When Y3InC in Pm-3m is calculated with r²SCAN, the cell volume V (Z = 1) is 118.9 Å³.

When BaCdO₆Sn₂ in R3 is calculated with MACE-MPA-0 (machine-learned potential), the unit cell volume (hexagonal axes) is 450.5 Å³ and the number of atoms in the cell is 30.

When SSe₃Sn₂ in P3m1 is calculated with PBE+D3(BJ), the unit cell volume is 148.7 Å³ and the number of atoms in the cell is 6.

We ran r²SCAN on Ge₂Pd₃Sc₃Si in P-62m and found that its cell volume V (9 atoms) is 151.0 Å³.